DFT results

Calculations on triclinic calcium tetrahydroxyborate (Ca[B(OH)4]2) [No. 2] with r2SCAN+rVV10 yield an energy above hull of 19 meV/atom, a cohesive energy of 4.73 eV/atom and a density of 2.31 g/cm³. Experimentally, Ca[B(OH)4]2 (P-1) has a density of 2.14 g/cm³ (frolovite).
Calculations on tetragonal Li2AcUF8 [No. 82] with r2SCAN+U yield a field gradient Vzz (Ac) of -21.6 ×10²¹ V/m² and a field gradient's asymmetry (Ac) of 0.10.
Calculations on MgHgPb2As4 [I-4] (+1% biaxial strain in the (001) plane, other dimensions held) with DFT-PBEsol yield a computed band gap of 0.00 eV.
Calculations on monoclinic C17H19NO2S [No. 9] with r2SCAN+rVV10 yield an electron mass (at 5° from c) of 16 m_e, an electron mass (along b) of 34 m_e and an electron mass (at 5° from the normal to the bc plane) of 47 m_e.
Calculations on orthoferrite EuFeO3 [No. 62] with r2SCAN+U yield a bulk modulus of 183 GPa.
Calculations on SrPt2Sb2 [C2/m] with DFT (r2SCAN) yield a mean interband ε2 from 800 to 2500 nm of 17.
Calculations on Fe2Si2O7 [P21/c] with r2SCAN+U yield a magnetic moment of 0.00 μB/atom.
With r2SCAN with HSE06's shift, we obtain for amorphous Ta60Zr40 oxide (remark: a learned potential made the glass) a computed Tauc gap of 4.759 eV and a refractive index at 633 nm of 2.128.
Calculations on tetragonal Ba2GeSb4S10 [No. 135] with r2SCAN+rVV10 yield a rms displacement along one axis at 0 K (Ba) of 0.044 Å, a rms displacement along one axis at 0 K (Ge) of 0.043 Å, a rms displacement along one axis at 0 K (Sb) of 0.043 Å and a rms displacement along one axis at 0 K (S) of 0.057 Å.
With r2SCAN+rVV10, we obtain for monoclinic K2ThSnTe4 [No. 10] an electrons per atom (filled shells, K 3p) of 6.0, a band centre from the valence band top (filled shells, K 3p) of -14.15 eV, an electrons per atom (filled shells, Th 6d) of 2.4, an electrons per atom (filled shells, Th 5f) of 0.6, a band centre from the valence band top (filled shells, Th 5f) of -1.43 eV and an electrons per atom (filled shells, Sn 5s) of 1.9.
With r2SCAN+U, we obtain for monoclinic LaV(PO4)2 [No. 12] a Neel temperature of 5.2 K, a mean field temperature of 11 K, a Curie Weiss temperature of -17 K, a magnon bandwidth of 3.6 meV, a fastest magnon speed of 2.4 km/s and a slowest magnon speed of 0.52 km/s.
Calculations on the (101) surface of LiScF4 [I41/a] (ending in F over Li, from the bulk band edges) with hybrid DFT (HSE06) yield a surface ionization energy of 10.81 eV.
Calculations on ε-copper(I) antimonide with DFT (r2SCAN) yield an electrons per atom (filled shells, Cu 3d) of 9.8, a band centre from the Fermi level (filled shells, Cu 3d) of -3.47 eV, an electrons per atom (filled shells, Sb 5s) of 1.7, a band centre from the Fermi level (filled shells, Sb 5s) of -10.09 eV, an electrons per atom (filled shells, Sb 5p) of 4.0 and a band centre from the Fermi level (filled shells, Sb 5p) of -4.42 eV.
Calculations on orthorhombic Na3SnF7 [No. 74] with r2SCAN+rVV10 yield a volume of 16.9 Å³/atom.
Calculations on tetragonal LaCoPdP2 [No. 129] with PET-OMat-S (machine-learned potential) yield a formation energy of -1.06 eV/atom.
Calculations on tetragonal LaIr2GeAs [No. 129] with DFT (r2SCAN) yield a unscreened plasma energy of free electrons of 3.55 eV, a least unscreened plasma energy over polarisations of 2.31 eV, a lowest plasmon of 16.74 eV, a sunlight absorbed by an opaque piece of 49 %, a daylight through a 10 nm film of 32 % and a width of hyperbolic range of 0.00 eV.
With DFT (r2SCAN), we obtain for monoclinic Bi2PdIrO8 [No. 10] a mean Bader basin volume (Bi) of 15.4 Å³, a mean Bader basin volume (Pd) of 12.5 Å³, a mean Bader basin volume (Ir) of 12.2 Å³ and a mean Bader basin volume (O) of 12.8 Å³.
Calculations on orthorhombic CaTm2Se4 [No. 62] with hybrid DFT (HSE06) (remark: 4f moments left out) yield a magnetic moment of 0.00 μB/atom.
With r2SCAN+rVV10 with HSE06 band edges, we obtain for the point defect v_{F} in triclinic Sn(PF6)F [No. 1] (1a site at x = 0.54, y = 0.92, z = 0.87, growth conditions giving the lowest defect formation energy) (remark: further charges may be stable) a formation energy with Fermi level at valence band top (charge +1) of -2.38 eV, a formation energy with Fermi level at valence band top (charge 0) of 1.79 eV and a formation energy with Fermi level at valence band top (charge -1) of 5.72 eV.
Calculations on trigonal BaSnTeO6 [No. 163] with DFT (r2SCAN) yield an energy above hull of 0.0 meV/atom, a cohesive energy of 4.69 eV/atom, a density of 5.56 g/cm³ and a formation energy with spin-orbit coupling of -1.945 eV/atom.
Calculations on tetragonal Cs2EuH4 [No. 139] with r2SCAN+rVV10 yield an energy above hull of 56 meV/atom, a cohesive energy of 2.32 eV/atom and a density of 4.05 g/cm³.
With DFT (r2SCAN), we obtain for BaPt4Ge12 [Im-3] a states at the Fermi level per eV per atom of its element (Ba 5d) of 0.33, a states at the Fermi level per eV per atom of its element (Pt 5d) of 0.17, a states at the Fermi level per eV per atom of its element (Ge 4s) of 0.037 and a states at the Fermi level per eV per atom of its element (Ge 4p) of 0.57.
With r2SCAN+U, we obtain for monoclinic Na2ZnMn2O6 [No. 12] a field gradient Vzz (Na) of -1.34 ×10²¹ V/m², a field gradient's asymmetry (Na) of 0.24, a quadrupole coupling size (Na) of 3.38 MHz, a highest NQR line (Na) of 1.71 MHz, a field gradient Vzz (Zn) of 3.94 ×10²¹ V/m² and a field gradient's asymmetry (Zn) of 0.65.
Calculations on orthorhombic CuSeCl [No. 64] with r2SCAN+rVV10 yield a nearest neighbours (Cu–Cl) of 2.29 Å and a nearest neighbours (Se–Se) of 2.33 Å.
With hybrid DFT (HSE06), we obtain for the (Sn_{Ga}–N_{O}) defect complex in monoclinic indium gallium zinc oxide (InGaZnO4) [No. 10] (ordered arrangement of the alloy atoms) a binding energy (positive if they attract) (N_O(0) + Sn_Ga(+1) → N_O–Sn_Ga(+1)) of 0.00 eV and a binding energy (positive if they attract) (N_O(-1) + Sn_Ga(+1) → N_O–Sn_Ga(0)) of 0.81 eV.
With r2SCAN shifted to the HSE06 gap+SOC, we obtain for Tl3BiI4Br2 [C2] a refractive index at long wavelengths of 2.45, an electronic permittivity of 6.00, a refractive index at 589 nm of 2.97, a birefringence at long wavelengths of 0.082, a birefringence at 589 nm of 0.163 and an onset of direct absorption at 1 per μm of 1.93 eV.
Calculations on rhombohedral Pd2Te3 [No. 166] with rev-vdW-DF2 yield a density of states within about 0.2 eV of the Fermi level of 0.403 states/eV per atom.
Calculations on orthorhombic dysprosium sesquiselenide (Dy2Se3) [No. 62] with DFT (r2SCAN) yield an electron Frohlich coupling of 0.959, an electron polaron binding of 24 meV, an electron polaron mass of 0.50 m_e, a hole Frohlich coupling of 1.12, a hole polaron binding of 28 meV and a hole polaron mass of 0.62 m_e.
With DFT-PBEsol, we obtain for rhombohedral MgCdTe2 [No. 160] a lowest optical phonon at the zone centre (negative if imaginary) of 31.70 cm⁻¹, a mean lattice thermal conductivity at 300 K of 5.208 W/(m K), a lattice thermal conductivity across the c axis at 300 K of 5.428 W/(m K), a lattice thermal conductivity along the c axis at 300 K of 4.768 W/(m K) and a mean lattice thermal conductivity at 300 K with a single isotope of each element of 5.312 W/(m K).
With DFT (r2SCAN), we obtain for tetragonal Fe4Al [No. 87] a magnetic moment of 2.05 μB/atom.
With r2SCAN+U, we obtain for trigonal CoPdTeO6 [No. 163] (temp. 300 K) a median speed (heat carriers along the best direction) of 2.8 km/s and a median lifetime (heat carriers along the best direction) of 15 ps.
Calculations on monoclinic SrNi2O4 [No. 11] with r2SCAN+U and HSE06 yield a highest polar longitudinal frequency of 682 cm-1.